DFT results

crystal & space group & theory & unit cell volume (16 atoms) [Å³] \\
\hline
monoclinic CdSnPAs & Cc & r2SCAN & 430.2 \\